Computed values

Q: What does HSE06 give for Ho2O3(110) in Ia-3 (Ho-terminated, with Ho3O6 beneath, from the bulk band edges) (remark: 4f levels left out)?
A: The surface electron affinity χ is 0.31 eV.

Task: estimate the r²SCAN result for PbAl5Ba5 in P-6m2 (remark: without LO-TO splitting).
Answer: top zone-centre optical mode 309 cm^-1

Q: What does r2SCAN+rVV10 shifted to the HSE06 gap give for CsHI in Immm?
A: The absorption threshold for vertical transitions at α = 1 μm⁻¹ is 5.14 eV, the calculated optical absorption onset relative to Eg is 0.05 eV, the absorption threshold for vertical transitions at α = 10 μm⁻¹ is 5.41 eV, the 589 nm absorption coefficient due to k-conserving transitions is 0.00 per μm and the ideal solar cell efficiency η (thickness L = 0.5 μm, direct absorption) is 0.0 %.

Q: What does SevenNet-l3i5 (machine-learned potential) give for pyrochlore Hf2Lu2O7?
A: The heat of formation is -3.55 eV per atom.

Task: estimate the r2SCAN+U result for MnGe2O6 in P42/mnm.
Answer: number of electrons in occupied 3d states per Mn atom 4.7, mean energy of the filled manganese 3d states measured from the valence band edge -4.49 eV, number of electrons in occupied 4s states per Ge atom 0.6, mean energy of the filled germanium 4s states measured from the valence band edge -8.44 eV, number of electrons in occupied 4p states per Ge atom 0.9 and mean energy of the filled germanium 4p states measured from the valence band edge -5.41 eV

Task: estimate the r²SCAN result for ZnCa6Li2(133) in Fmmm.
Answer: E_surf 0.53 J/m^2

Q: What does r2SCAN with HSE06 band edges give for Ga on N's site in ScGa3N4 in Cm (site 2a at 0.31 0 0.3) (remark: further charges may be stable)?
A: The transition level ε(4+/3+) measured from the VBM is 1.32 eV, the transition level ε(4+/3+) measured down from the CBM is 2.07 eV, the transition level ε(3+/2+) measured from the VBM is 1.38 eV, the transition level ε(3+/2+) measured down from the CBM is 2.01 eV, the transition level ε(2+/+) measured from the VBM is 1.67 eV and the transition level ε(2+/+) measured down from the CBM is 1.72 eV.

Task: estimate the r2SCAN+rVV10 result for the V(I)^0 defect in FeTb7I12 in R-3 (site 18f at 0.02 0.59 0.16, I-rich).
Answer: unrelaxed defect formation energy 3.46 eV and change in total magnetization ΔM (4f moments not counted) -1 μB